{"formula": "Sr-Pd-In compound Sr3Pd4In4", "sg": "Immm, No. 71", "xc": "r2SCAN meta-GGA", "4d-projected electron count per Pd site in the occupied bands": 9.5, "barycentre of the filled part of the Pd 4d band referenced to the Fermi energy [eV]": -2.83, "5s-projected electron count per In site in the occupied bands": 1.3, "barycentre of the filled part of the In 5s band referenced to the Fermi energy [eV]": -5.50, "5p-projected electron count per In site in the occupied bands": 2.3, "barycentre of the filled part of the In 5p band referenced to the Fermi energy [eV]": -2.40}
{"formula": "Ga3AlP2As2", "sg": "Pm", "case": "Si substituting for Ga (site 3 of 3), 16.7% Si", "xc": "r2SCAN+D3(BJ)", "calculated max. energy gap near EF [eV]": 1.371, "calculated gap between the highest occupied and lowest unoccupied levels [eV]": 0.000}
{"formula": "Tl3Ca2NpSe6 (thallium calcium neptunium selenide)", "sg": "C2/m, No. 12", "xc": "r2SCAN+rVV10", "Ca-site Vzz [×10²¹ V/m²]": 0.59, "ηQ(Ca)": 0.46, "modulus of the calcium nuclear quadrupole coupling e²Qq/h [MHz]": 0.586, "highest NQR transition frequency for Ca [MHz]": 0.123}
{"formula": "Rh-Sn-Bi compound RhSnBi", "sg": "F-43m, No. 216", "xc": "r2SCAN meta-GGA", "6s-projected electron count per Bi site in the occupied bands": 1.7, "barycentre of the filled part of the Bi 6s band referenced to the Fermi energy [eV]": -11.38, "6p-projected electron count per Bi site in the occupied bands": 3.0, "barycentre of the filled part of the Bi 6p band referenced to the Fermi energy [eV]": -3.77}
{"formula": "Cu2MnZrS4 (copper manganese zirconium sulfide)", "sg": "I-42m, No. 121", "xc": "HSE06 hybrid DFT", "calculated minimum direct band gap [eV]": 2.35}
{"formula": "Mn2VAl3", "sg": "P4/mmm", "xc": "r2SCAN meta-GGA", "net magnetization [Bohr magnetons per atom]": 0.91}
{"formula": "PdPt2Te4", "sg": "C2/m", "xc": "r2SCAN meta-GGA", "imaginary dielectric function ε2 (interband only) at 0.5 eV": 63, "imaginary dielectric function ε2 (interband only) at 0.75 eV": 49, "imaginary dielectric function ε2 (interband only) at 1 eV": 42, "imaginary dielectric function ε2 (interband only) at 1.25 eV": 41, "imaginary dielectric function ε2 (interband only) at 1.5 eV": 31, "imaginary dielectric function ε2 (interband only) at 2 eV": 18}
{"formula": "Cu2WS4 (copper tungsten sulfide)", "sg": "P-42m, No. 111", "xc": "HSE06 hybrid DFT", "optical dielectric constant": 5.27, "refractive index": 2.30, "linear birefringence": 0.394, "sub-gap reflectivity R": 0.154, "αe [Å³ per formula unit]": 21.1}
{"formula": "La3PN5", "sg": "I4/mcm, No. 140", "xc": "r2SCAN+rVV10", "net magnetization [Bohr magnetons per atom]": 0.11}
{"formula": "Ca-In compound CaIn7", "sg": "Fm-3m, No. 225", "xc": "r2SCAN meta-GGA", "Drude plasma frequency [eV]": 7.54, "√⟨v_F²⟩ [×10⁵ m/s]": 10.6, "ρ0λ product [×10⁻¹⁶ Ω m²]": 9.73}
{"formula": "Rb-Th-Au compound Rb2ThAu6", "sg": "P-62m, No. 189", "xc": "r2SCAN+rVV10", "volume [Å3/atom]": 29.4}
{"formula": "La5PTe5", "sg": "C2/m", "xc": "r2SCAN+rVV10", "5d-projected electron count per La site in the occupied bands": 2.0, "4f-projected electron count per La site in the occupied bands": 0.2, "barycentre of the filled part of the La 4f band referenced to the Fermi energy [eV]": -2.44, "3p-projected electron count per P site in the occupied bands": 3.8, "barycentre of the filled part of the P 3p band referenced to the Fermi energy [eV]": -2.66, "5s-projected electron count per Te site in the occupied bands": 1.6}
{"formula": "Mg5Ni6Al", "sg": "Immm", "xc": "r2SCAN meta-GGA", "volume [Å3/atom]": 13.4}
{"formula": "Ba2MgSnS5 (barium magnesium tin sulfide)", "sg": "Cmc21, No. 36", "xc": "r2SCAN+rVV10 and r2SCAN", "C44 [GPa]": 19.1, "C55 [GPa]": 24.3, "C66 [GPa]": 26.3}
{"formula": "FeNiSi (iron nickel silicide)", "sg": "Pnma, No. 62", "xc": "r2SCAN meta-GGA", "C11 [GPa]": 198, "C12 [GPa]": 147, "C13 [GPa]": 111, "C22 [GPa]": 276, "C23 [GPa]": 127, "C33 [GPa]": 354}
{"formula": "Ti-Rh-Ir compound Ti2RhIr", "sg": "Cmmm, No. 65", "xc": "r2SCAN meta-GGA", "C44 [GPa]": 66.6, "C55 [GPa]": 58.5, "C66 [GPa]": 68.0}